First-principles data

* Cu2GeSSe2 (Cmc21), +3.38% shear strain between [100] and [010]: HSE computed smallest direct gap 1.132 eV, energy relative to the unstrained cell 2.158 meV/atom, shear stress 0.988 GPa
* tetragonal strontium acetylide: r²SCAN density 3.24 g/cm³, cohesive energy 5.81 eV/atom; vs observed: density 3.26 g/cm³ (X-ray density)